Computed values

Calculations on Lu<sub>4</sub>Ba<sub>3</sub>O<sub>9</sub> (space group R3) with r²SCAN yield a powder SHG coefficient of 1.34 pm/V, a maximum second-order NLO coefficient d for co-polarized fundamental and SH waves of 1.95 pm/V and a Miller coefficient of 0.049 pm/V.

Calculations on Zr2UF11 (space group Ibam) with r²SCAN+U yield a cell volume per atom of 15.7 A^3/atom.